Computed values

compound; theory; remark; result
Pr(0001)/Nd(0001); r2SCAN+rVV10; -; "work of separation 1.74 J/m²; shortest distance across 3.60 Å; contact potential 0.0189 eV"
MgAl₂O₄(111)/Nb₂O₅(100); r2SCAN+rVV10; -; "work of separation 2.70 J/m²; shortest distance across 1.89 Å; interface dipole -3.79 eV"
Rb₂Te(111)/Ge(111); r2SCAN+rVV10; -; "work of separation 0.525 J/m²; shortest distance across 2.89 Å; interface dipole -3.48 eV"
PbBr₂(101)/Pd₃P₂S₈(0001); r2SCAN+rVV10; -; "work of separation 0.144 J/m²; shortest distance across 3.17 Å; interface dipole 0.195 eV"
I4/mmm Rb2HgO2(001) on P63/mmc MoSe2(0001); r2SCAN+rVV10; -; "work of separation 0.276 J/m²; shortest distance across 3.58 Å; interface dipole -1.65 eV"
Mg(0001)/ScRh₃(111); r2SCAN+rVV10; -; "work of separation 2.74 J/m²; shortest distance across 2.53 Å; contact potential -0.438 eV"
CuAu(101) on top of WO₂(111) (tugarinovite type); r2SCAN+rVV10; -; "work of separation 1.50 J/m²; work of adhesion (at most twice the metal's surface energy) 1.50 J/m²; contact angle 86 degrees; spacing 1.99 Å"
NaCl(110)/CuInSe₂(110), coincidence cell 2; r2SCAN+rVV10; -; "work of separation 0.614 J/m²; shortest distance across 2.59 Å; interface dipole -1.22 eV"
LaRh₂(100)/Y₂BiO₂(001); r2SCAN+rVV10; -; "work of separation 2.58 J/m²; shortest distance across 2.69 Å; contact potential -1.69 eV"
Fm-3m CaO(100) on F-43m BeSe(100); r2SCAN+rVV10; -; "work of separation 1.41 J/m²; shortest distance across 1.55 Å; interface dipole -3.19 eV"
Zr(10-11)/Pd₂B(010); r2SCAN+rVV10; -; "work of separation 3.68 J/m²; shortest distance across 2.46 Å; contact potential -0.843 eV"
Pmc21 AlGaN2(100) [wurtzite (11-20)] on Pnnm FeP2(010); r2SCAN+rVV10; -; "work of separation 2.13 J/m²; shortest distance across 1.66 Å; interface dipole -0.57 eV"
Cu(111)/rhombohedral Ga₂O₃(0001); r2SCAN+rVV10; this method failed a lab check: work of separation; work of separation 1.28 J/m²
cubic ZnS(110)/Si₂N₂O(110); r2SCAN+rVV10; -; "work of separation 0.76 J/m²; shortest distance across 1.95 Å; interface dipole -0.78 eV"
ZrSiO₄(110)/BaSb₂O₆(11-20); r2SCAN+rVV10; -; "work of separation 1.43 J/m²; shortest distance across 1.62 Å; interface dipole 0.462 eV"
MgMoN₂(0001)/NiTiO₃(0001); r2SCAN+rVV10; -; "work of separation 3.27 J/m²; shortest distance across 2.06 Å"
SrIn₂P₂(0001)/Cu₂CdSiTe₄(110); r2SCAN+rVV10; -; "work of separation 1.00 J/m²; shortest distance across 2.61 Å; interface dipole -0.62 eV"
Fm-3m LaSb(100) on P21/m Nb2Se3(10-1); r2SCAN+rVV10; -; "work of separation 0.66 J/m²; shortest distance across 3.08 Å; contact potential -1.04 eV"
F-43m CdTe(110) on F-43m YPtSb(110); r2SCAN+rVV10; -; "work of separation 1.33 J/m²; shortest distance across 2.79 Å; interface dipole 0.234 eV"
Bi₂Ru₂O₇(111)/GeSb₂Te₄(0001); r2SCAN+rVV10; this method failed a lab check: work of separation; work of separation 0.52 J/m²
C2/m Ga2O3(100) on Pnma Mg2SiO4(100); r2SCAN+rVV10; -; "work of separation 1.22 J/m²; shortest distance across 1.93 Å; interface dipole 1.30 eV"
KF(100)/Ga₂Se₃(010); r2SCAN+rVV10; -; "work of separation 0.40 J/m²; shortest distance across 1.87 Å; interface dipole -1.64 eV"
SrTiO₃(110)/SrIn₂O₄(001); r2SCAN+rVV10; -; "work of separation 1.61 J/m²; shortest distance across 1.91 Å; interface dipole 0.428 eV"
Li₃P(0001)/InSe(0001) (P6₃/mmc); r2SCAN+rVV10; -; "work of separation 0.418 J/m²; shortest distance across 2.63 Å; interface dipole -1.34 eV"
AgInSe₂(101)/AgGaTe₂(101), coincidence cell 2; r2SCAN+rVV10; -; "work of separation 0.88 J/m²; shortest distance across 2.43 Å; interface dipole 0.10 eV"
Fm-3m Cs2TeCl6(110) on C2/m SrBi2O4(100); r2SCAN+rVV10; -; "work of separation 0.15 J/m²; shortest distance across 3.33 Å; interface dipole 0.09 eV"
Fd-3m Ge(100) on R-3m KLaS2(10-14); r2SCAN+rVV10; -; "work of separation 0.65 J/m²; shortest distance across 2.38 Å"
F-43m ScPtSb(110) on Fm-3m Mg2Ge(110); r2SCAN+rVV10; -; "work of separation 2.01 J/m²; shortest distance across 2.66 Å; interface dipole 0.433 eV"
NbAs(103)/Ta₂O₅(110); r2SCAN+rVV10; this method failed a lab check: work of separation; work of separation 0.760 J/m²
TiN(001) on top of Hf-ended SrHfO₃(101) (orthorhombic perovskite type); r2SCAN+rVV10; this method failed a lab check: a work of adhesion's change between two substrates; "work of separation 2.52 J/m²; work of adhesion (at most twice the metal's surface energy) 2.52 J/m²"
Ir₂Si(010)/Ta₄AlC₃(0001); r2SCAN+rVV10; -; "work of separation 5.74 J/m²; shortest distance across 2.54 Å; contact potential 0.304 eV"
PtIn₂(110)/Cu₂SiS₃(010), coincidence cell 2; r2SCAN+rVV10; this method failed a lab check: work of separation; work of separation 0.949 J/m²